Simulation summary

Compound  Space group  Case  Method  Remark  Result
cubic ordered Cd0.75Hg0.25Te  P-43m, #215  -  Stillinger-Weber (force field)  -  lowest optical phonon at the zone centre (negative if imaginary) 64.75 cm⁻¹
rhombohedral NaUS4  R-3m, #166  -  GGA-PBEsol  without LO-TO splitting  highest zone-center phonon 356 cm-1
tetragonal AgZn2BO4  I-42m, #121  holes in the valence band  r²SCAN + SOC  The undoped crystal's own electrons and holes change the coefficient by 10 μV/K or more up to 10¹⁹ per cm³ at 900 K, and the second set's often at heavier doping and lower temperature too. Those values hang on the gap, and on giving electrons and holes the same relaxation time. r2SCAN usually makes a gap too narrow. HSE06 gives these bands a gap of 2.09 eV  Seebeck coefficient at 900 K (doping 1e+18 per cm³) 133 μV/K; Seebeck coefficient at 900 K (doping 1e+19 per cm³) 602 μV/K; Seebeck coefficient at 900 K (doping 1e+20 per cm³) 421 μV/K; Seebeck coefficient at 900 K (doping 1e+21 per cm³) 225 μV/K
tetragonal Cd2OTe  I-42d, #122  -  r²SCAN  -  onset of strong absorption (10 per μm) 1.984 eV; reflectance at 589 nm 26.70 %; refractive index at 589 nm 3.034; extinction coefficient at 589 nm 0.534; refractive index at 193 nm 1.828; extinction coefficient at 193 nm 1.861
rhombohedral SrPb2As2  R-3m, #166  -  r²SCAN+rVV10  -  states at the Fermi level 0.003 per eV per atom
monoclinic Cu11Ga9  P2/m, #10  -  r²SCAN  -  resistivity times mean free path along worst axis 19.7 ×10⁻¹⁶ Ω m²
orthorhombic Zr2AgIn5  Pbam, #55  -  r²SCAN  -  volume 21.4 Å³/atom
monoclinic HgP2H4  Cc, #9  -  HSE  -  calculated band gap 3.29 eV
Ca3Ni4Zn2  C2/m  -  r²SCAN  -  elastic constant (C11) 102 GPa; elastic constant (C12) 38.7 GPa; elastic constant (C13) 42.4 GPa; elastic constant (C22) 145 GPa; elastic constant (C23) 57.9 GPa; elastic constant (C33) 128 GPa
monoclinic C11H14O4  P21, #4  -  r²SCAN+rVV10 shifted to the HSE06 gap  -  onset of direct absorption at 1 per μm 5.40 eV; calculated onset above band gap 0.05 eV; onset of direct absorption at 10 per μm 5.49 eV; direct absorption at 589 nm 0.00 per μm; efficiency of an ideal solar cell 0.5 μm thick by direct absorption 0.0 %
KCdBO3  P63/mmc  -  r²SCAN  -  hole mass (in the ab plane) 1.2 m_e; hole mass (along c) 12 m_e
orthorhombic carbonyl azide (CON6)  Pnma, #62  -  r²SCAN+rVV10  -  field gradient Vzz (C) 2.09 ×10²¹ V/m²; field gradient's asymmetry (C) 0.72; field gradient Vzz (O) -14.1 ×10²¹ V/m²; field gradient's asymmetry (O) 0.22; quadrupole coupling size (O) 8.73 MHz; highest NQR line (O) 2.59 MHz
triclinic zirconium(II) chloride (ZrCl2)  P-1, #2  -  r²SCAN+rVV10  -  calculated band gap 0.56 eV
CuAlTeSe  I212121  (011) surface, ending in Cu over Se, from the bulk band edges  r²SCAN  -  surface electron affinity 3.89 eV
monoclinic Ba6RhAs2I3  C2/m, #12  -  r²SCAN+rVV10 shifted to the HSE06 gap  -  refractive index at long wavelengths 2.64; electronic permittivity 6.95; refractive index at 589 nm 3.62; birefringence at long wavelengths 0.093; birefringence at 589 nm 0.428; onset of direct absorption at 1 per μm 2.01 eV
Cs2SiH4F2  C2/m  -  r²SCAN  -  energy above hull 37 meV/atom; cohesive energy 3.20 eV/atom; density 3.71 g/cm³